Simulation summary

[r2SCAN] Mg3Y4Ag (P4/mmm): density of states N(E) averaged over approximately E_F ± 0.2 eV = 0.931 states/eV per atom
[r2SCAN] CaY2S4 (Cmcm): hull distance = 15 meV per atom, crystal binding energy relative to isolated atoms = 5.57 eV atom⁻¹, crystallographic density D_x = 3.45 g/cm3 [experiment: CaY2S4 (Yb3S4 type, Pnma): density = 3.48 g/cm³ (low-temperature modification, X-ray)]
[r2SCAN] AgZn6Al (P4/mmm): worst-axis resistivity scaling figure of merit ρ_0 × λ = 9.48 ×10⁻¹⁶ Ω m²
[HSE06 with spin–orbit coupling] (NH4)2SrFe(CN)6·2H2O (C2/c), holes (remark: The holes are so heavy that they may hop rather than move in bands, which the calculation assumes): Seebeck coefficient S at T = 900 K and doping concentration 1e+18 cm⁻³ = 824 μV K⁻¹, Seebeck coefficient S at T = 900 K and doping concentration 1e+19 cm⁻³ = 626 μV K⁻¹, Seebeck coefficient S at T = 900 K and doping concentration 1e+20 cm⁻³ = 427 μV K⁻¹, Seebeck coefficient S at T = 900 K and doping concentration 1e+21 cm⁻³ = 228 μV K⁻¹